DFT results

[r2SCAN+rVV10 with HSE06 band edges] stannite CdAg2GeSe4, Er(Cd) defect (remark: 4f levels left out): (0/+) thermodynamic transition level above the valence band edge = 0.86 eV, (0/+) thermodynamic transition level below the conduction band edge = 0.01 eV
[r2SCAN+rVV10] amorphous Si77B12Zr11 oxide (remark: a learned potential made the glass; this method failed its lab check; its conductivities tend to be low): k_AF (T = 100 K) = 0.437 W m-1 K-1, k_AF (T = 150 K) = 0.586 W m-1 K-1, k_AF (T = 200 K) = 0.689 W m-1 K-1, k_AF (T = 250 K) = 0.763 W m-1 K-1, k_AF (T = 400 K) = 0.897 W m-1 K-1, k_AF (T = 500 K) = 0.948 W m-1 K-1
[HSE] AlCr (Cmcm, #63) (remark: doubtful: it relaxed to a cell whose proportions differ from the given one's by over 8%): formation energy per atom = 0.05 eV atom⁻¹
[r2SCAN shifted to the HSE06 gap] Ca5V3O12Cl (P63/m): ordinary index n_o at 589 nm (E ⊥ c) = 1.96, index of refraction for c-polarized light (589 nm) = 1.94
[r²SCAN] Cu2Sr2O5 (Ima2, #46): 4d-projected local density of states at the Fermi level per eV per strontium atom = 0.009, 3d-projected local density of states at the Fermi level per eV per copper atom = 0.37, 2p-projected local density of states at the Fermi level per eV per oxygen atom = 0.25
[r²SCAN] RhF3 (R-3c, #167): V_zz(Rh) = -1.47 ×10²¹ V/m², asymmetry parameter of the electric field gradient at Rh = 0.00, V_zz(F) = 18.5 ×10²¹ V/m², asymmetry parameter of the electric field gradient at F = 0.66
[r2SCAN+rVV10] TlHg2Ca4KC16 (P-3m1, #164): ρ_calc = 4.44 g/cc, E_compound − E_competing phases = 47 meV per atom, cohesive energy of the solid = 5.86 eV atom⁻¹, total DOS at the Fermi energy = 0.24 per eV per atom
[r2SCAN+rVV10] HgKCsS2 (Cmme, #67): d_NN(Hg–S) = 2.33 angstrom, d_NN(K–S) = 3.08 angstrom, d_NN(Cs–S) = 3.55 angstrom
[r2SCAN+SOC] AlMoB MAB phase, conduction electrons (remark: The undoped crystal's own electrons and holes change the coefficient by 10 μV/K or more up to 10²¹ per cm³ at 300 K, up to 10²¹ at 600 K and up to 10²¹ at 900 K, and the second set's often at heavier doping and lower temperature too. Those values hang on the overlap, and on giving electrons and holes the same relaxation time. r2SCAN can close a real gap. HSE06 gives these bands no gap): Seebeck coefficient α for a doping density of 1e+18/cm³ at 600 K = -18 μV/K, Seebeck coefficient α for a doping density of 1e+19/cm³ at 600 K = -18 μV/K, Seebeck coefficient α for a doping density of 1e+20/cm³ at 600 K = -18 μV/K, Seebeck coefficient α for a doping density of 1e+21/cm³ at 600 K = -18 μV/K
[r²SCAN] AlPt2Si (P4mm, #99): d_NN(Pt–Al) = 2.45 angstrom, d_NN(Pt–Si) = 2.51 angstrom
[r2SCAN+rVV10 with HSE06 band edges] cubic ZnS(100)/β-NaN3(01-12) heterointerface: valence band offset of the film with respect to the substrate = 1.10 eV, conduction band offset of the film with respect to the substrate = -0.736 eV
[HSE] VZn2N3 (Cmc21, #36), Si(V) defect (remark: further charges may be stable): (-/0) thermodynamic transition level above the valence band edge = 0.31 eV, (-/0) thermodynamic transition level below the conduction band edge = 2.04 eV
[r2SCAN with HSE06 band edges] Cu2Sr4O7 (P21/c, #14), V(Cu) defect: (-/0) thermodynamic transition level above the valence band edge = 1.44 eV, (-/0) thermodynamic transition level below the conduction band edge = 0.74 eV
[HSE] GaAg8 (I4/mmm, #139): mean atomic volume = 17.5 Å^3/atom
[HSE] Ra2LuO3Cl (P4/nmm): computed direct band gap = 4.89 eV, computed SOC-corrected band gap = 4.82 eV, computed lowest direct energy gap with spin–orbit effects = 4.82 eV
[r2SCAN+rVV10] SnSr2BaN (P4/mmm, #123), Mössbauer hyperfine parameters of 119Sn: Sn isomer shift relative to CaSnO3 or SnO2 = 1.92 mm/s, tin quadrupole splitting Δ = 0.23 mm/s, V_zz(Sn) = -2.76 ×10²¹ V/m², asymmetry parameter of the electric field gradient at Sn = 0.00
[r2SCAN+rVV10] tetragonal XeF2(101) deposited on delafossite CuCrO2(1-102): ideal work of separation = 1.63 J/m2, smallest cross-interface atomic separation = 1.77 angstrom, interface dipole barrier = 1.96 eV
[GGA-PBEsol] Cu2PtPdO4 (P2/m, #10): D(E) averaged from about 0.2 eV below to about 0.2 eV above E_F = 0.750 states/eV per atom
[r²SCAN] Ag2BaSi2 (I4/mmm, #139): cell parameter a = 4.571 angstrom, unit-cell parameter c = 10.43 angstrom, ρ_calc = 6.240 g/cc, mean distance to the closest neighbouring atom = 2.711 angstrom, d_min(Si–first shell) = 2.365 angstrom, largest Si–ligand distance in the first coordination shell = 2.692 angstrom
[r²SCAN] Ta3C2N (R-3m): total magnetic moment per atom = 0.00 μB/atom
[r2SCAN+rVV10] amorphous 40.8Ta2O5·35.2SiO2·23.9HfO2 (remark: a learned potential made the glass): harmonic specific heat at 100 K = 0.138 J g⁻¹ K⁻¹, harmonic specific heat at 150 K = 0.203 J g⁻¹ K⁻¹, harmonic specific heat at 200 K = 0.253 J g⁻¹ K⁻¹, harmonic specific heat at 250 K = 0.293 J g⁻¹ K⁻¹, harmonic specific heat at 300 K = 0.324 J g⁻¹ K⁻¹, harmonic specific heat at 400 K = 0.367 J g⁻¹ K⁻¹
[r²SCAN] Sr2Ge3O8 (P21/c): average Sr Bader charge = 1.69 e, average Ge Bader charge = 2.44 e, average O Bader charge = -1.33 e
[r2SCAN+rVV10] SrVP (P4/nmm): V_zz(Sr) = -5.09 ×10²¹ V/m², asymmetry parameter of the electric field gradient at Sr = 0.00, absolute value of eQV_zz/h at the strontium nucleus = 37.5 MHz, highest pure quadrupole resonance frequency of strontium = 6.25 MHz, V_zz(V) = 0.65 ×10²¹ V/m², asymmetry parameter of the electric field gradient at V = 0.00
[r2SCAN+rVV10 with HSE06 band edges] BeZn3Te4 (P-43m, #215), V(Zn) defect (remark: further charges may be stable): (2-/-) thermodynamic transition level above the valence band edge = 0.67 eV, (2-/-) thermodynamic transition level below the conduction band edge = 2.11 eV
[r²SCAN] Al2GaY6 (Immm, #71): 4d-projected local density of states at the Fermi level per eV per yttrium atom = 0.58, 4s-projected local density of states at the Fermi level per eV per gallium atom = 0.016, 4p-projected local density of states at the Fermi level per eV per gallium atom = 0.12, 3p-projected local density of states at the Fermi level per eV per aluminum atom = 0.34
[HSE06+D3(BJ)] Zr2HfSe3Te3 (P3m1, #156), under 3 GPa pressure: computed band-gap energy = 0.00 eV
[r2SCAN+SOC] Ag2BaSiSe4 (I-42m, #121): SOC-induced valence-band spin splitting = 1 meV, spin-splitting parameter α of the valence band = 0.11 eV Å, spin splitting Δ_CB = 0.00 meV, coefficient α of the linear-in-k spin splitting in the conduction band = 0.05 eV Å
[r2SCAN with HSE06 band edges] Zn2La2O5 (Pnma, #62), Zr(La) defect, Δμ at the growth limit of lowest defect ΔH_f: E_form (E_F at midgap) = 1.27 eV
[HSE] GeS (P4/nmm): computed single-layer band gap = 1.90 eV
[r²SCAN] AuRbC2 (P4/mmm, #123): Pugh's ratio B/G = 2.12, longitudinal wave velocity = 3.49 km s⁻¹, v_t = 1.88 km s⁻¹, v_m = 2.09 km s⁻¹, T_D = 210 K, lower limit of lattice thermal conductivity = 0.46 W m-1 K-1
[r2SCAN+rVV10] CdAmCsPo3 (Cmcm, #63): mean atomic volume = 39.9 Å^3/atom
[PET-OMat-S (machine-learned potential)] Ni2SrF6 (P-31m, #162): mean atomic volume = 14.3 Å^3/atom